{"formula": "Cu3SeS2", "sg": "R-3m", "xc": "r2SCAN meta-GGA", "formation energy from the elements [eV/atom]": -0.27}
{"formula": "diopside (MgCaSi2O6)", "case": "oxygen monovacancy (V_O), frac. coords [0.14, 0.25, 0.68], Wyckoff symbol 8f", "xc": "DD-RSH-CAM", "remark": "further charges may be stable", "trap level Et − Ev (0/+2) [eV]": 5.35, "trap depth Ec − Et (0/+2) [eV]": 3.89}
{"formula": "Ge substituting for Si at the PtSi(001)/Si(001) interface", "case": "at a coverage of 0.84 × 10¹⁴ atoms cm⁻²", "xc": "HSE06 hybrid DFT", "remark": "an idealized interface; the same calculation in r2SCAN failed its lab check", "ΦBn [eV]": 0.98, "p-type SBH [eV]": 0.17}
{"formula": "Ba2AuIn3Sn4", "sg": "P-4m2", "xc": "r2SCAN meta-GGA", "spectral width of the hyperbolic regime [eV]": 0.22, "mean ε2 over 800–2500 nm (interband only, no Drude term)": 25}